{"formula": "CmCl3", "sg": "P6_3/m", "xc": "DFT-PBEsol", "wavenumber of the lowest-lying optical phonon at the Brillouin zone centre (negative if imaginary) [1/cm]": 65.00}
{"formula": "VGa", "sg": "Cmmm", "xc": "PET-OMAD-S (machine-learned potential)", "wavenumber of the lowest-lying optical phonon at the Brillouin zone centre (negative if imaginary) [1/cm]": 187.6}
{"formula": "HgPbSe", "sg": "P3m1", "xc": "DFT-PBEsol", "wavenumber of the lowest-lying optical phonon at the Brillouin zone centre (negative if imaginary) [1/cm]": 60.28}
{"formula": "CsKS2", "sg": "Imm2", "xc": "SevenNet-0 (machine-learned potential)", "wavenumber of the lowest-lying optical phonon at the Brillouin zone centre (negative if imaginary) [1/cm]": 69.99}
{"formula": "SrAuIn2Ge", "sg": "I4mm", "case": "-0.5% uniaxial strain along [110]", "xc": "hybrid DFT (HSE06)", "wavenumber of the lowest-lying optical phonon at the Brillouin zone centre (negative if imaginary) [1/cm]": 57.04}
{"formula": "BaAs2O4", "sg": "R-3m", "xc": "HSE06+D3", "remark": "doubtful: two programs disagree under rVV10", "wavenumber of the lowest-lying optical phonon at the Brillouin zone centre (negative if imaginary) [1/cm]": -141.8}
{"formula": "4H-Ag", "sg": "P6_3/mmc", "case": "biaxially strained by -2% in the (0001) plane", "xc": "EAM (force field)", "wavenumber of the lowest-lying optical phonon at the Brillouin zone centre (negative if imaginary) [1/cm]": 51.58}
{"formula": "RbBeCl3", "sg": "Cmc21", "case": "+2.4% uniaxial strain along [001], other dimensions held", "xc": "DFT-PBEsol", "wavenumber of the lowest-lying optical phonon at the Brillouin zone centre (negative if imaginary) [1/cm]": 31.23, "mean high-frequency relative permittivity": 2.521, "direction-averaged n(0)": 1.588}
{"formula": "Pb4CdSTe4", "sg": "R-3m", "case": "at 4 GPa", "xc": "DFT (r2SCAN)", "wavenumber of the lowest-lying optical phonon at the Brillouin zone centre (negative if imaginary) [1/cm]": 35.67}
{"formula": "Ag2Bi2O2SSe", "sg": "P4mm", "xc": "r2SCAN+D3(BJ)", "wavenumber of the lowest-lying optical phonon at the Brillouin zone centre (negative if imaginary) [1/cm]": 33.16}
{"formula": "LiAgAl2S4", "sg": "I-4", "xc": "PET-MAD-S 1.6 (machine-learned potential)", "wavenumber of the lowest-lying optical phonon at the Brillouin zone centre (negative if imaginary) [1/cm]": 67.05}
{"formula": "CuNbO3", "sg": "C2/m", "case": "biaxially strained by +1.6% in the (001) plane", "xc": "DFT-PBEsol", "wavenumber of the lowest-lying optical phonon at the Brillouin zone centre (negative if imaginary) [1/cm]": 35.54}
{"formula": "Ta2Co", "sg": "I4/mcm", "case": "+2% biaxial strain in the (110) plane", "xc": "hybrid DFT (HSE06)", "wavenumber of the lowest-lying optical phonon at the Brillouin zone centre (negative if imaginary) [1/cm]": 79.18}
{"formula": "BaPdGe3", "sg": "I4mm", "case": "under 1 GPa pressure", "xc": "hybrid DFT (HSE06)", "wavenumber of the lowest-lying optical phonon at the Brillouin zone centre (negative if imaginary) [1/cm]": 99.92}
{"formula": "NbCoGa2", "sg": "P4/mmm", "case": "-3% axial strain along [100] at fixed cross-section", "xc": "DFT (r2SCAN)", "wavenumber of the lowest-lying optical phonon at the Brillouin zone centre (negative if imaginary) [1/cm]": 124.2}
{"formula": "Sr2AlBiO6", "sg": "I4/m", "xc": "SevenNet-0 (machine-learned potential)", "wavenumber of the lowest-lying optical phonon at the Brillouin zone centre (negative if imaginary) [1/cm]": -50.46}